At the GGA-PBEsol level, monoclinic MnSe2O6 (P21/c) shows a total magnetic moment of 3.00 μB/formula unit.